Calculated properties

Q: What does r2SCAN+rVV10 give for LaAlTe3 [C2/m]?
A: The elastic stiffness constant C44 is 26.5 GPa, the elastic stiffness constant C55 is 32.3 GPa, the elastic stiffness constant C66 is 16.0 GPa, the elastic stiffness constant C15 is 12.6 GPa, the elastic stiffness constant C25 is 2.6 GPa and the elastic stiffness constant C35 is 10.9 GPa.

Task: estimate the r2SCAN result for the 121Sb Mössbauer spectrum of BaSb2O6 [Fddd].
Answer: Sb Mössbauer shift δ (w.r.t. InSb) 7.70 mm/s, electric quadrupole interaction parameter eQV_zz for antimony -2.79 mm/s, Vzz(Sb) 6.37 ×10²¹ V/m² and Sb-site field-gradient asymmetry parameter 0.76